C12H14CoN4O6S2 (space group #14) was studied in r²SCAN+rVV10, where its calculated band gap equals 1.69 eV. Within r2SCAN, TiTaPd4 (space group #123) (remark: metallic, and in good metals electrons carry most of the heat) is found to have a ratio of bulk modulus to shear modulus of 3.13, a vl of 4.95 km/s, a shear sound velocity of 2.34 km/s, a mean acoustic wave velocity of 2.64 km/s, a Debye temperature θD of 315 K and a minimum lattice thermal conductivity of 0.86 W/(m·K). La3CuZn3 (space group #44) was studied in r2SCAN, where its electronic density of states at the Fermi level N(EF) equals 0.89 per eV per atom. CuZn2F6 (space group #136) was studied in r2SCAN, where its magnetization M equals 0.00 μB per atom. Within a model fitted to full electron-phonon transport (PBEsol, on bands fitted to HSE06's, with spin-orbit coupling), ordered Mg0.75Hg0.25S (space group #215) is found to have a p-type PF_max (averaged over directions, model fitted to full electron-phonon matrix elements) of 7.4 μW/(cm K²). K2SrBe2Cl8 (space group #166) was studied in r2SCAN, where its convex hull distance ΔE_hull equals 19 meV/atom, its cohesive energy per atom equals 3.78 eV/atom and its crystallographic density Dx equals 2.43 g/cm^3. Within r²SCAN+rVV10 shifted to the HSE06 gap, Cs4OF2 (space group #55) is found to have a na(589 nm) of 1.76, a refractive index along the b axis at 589 nm of 1.78 and a refractive index for 589 nm light polarised parallel to the c-axis of 1.78. Within r2SCAN, Sc5Mg2Ir2Au (space group #127) is found to have a number of electrons in occupied 3d states per Sc atom of 1.9, an occupied Sc 3d band center relative to the Fermi level of -2.00 eV, a number of electrons in occupied 5d states per Ir atom of 8.2, an occupied Ir 5d band center relative to the Fermi level of -2.90 eV, a number of electrons in occupied 5d states per Au atom of 9.6 and an occupied Au 5d band center relative to the Fermi level of -5.29 eV.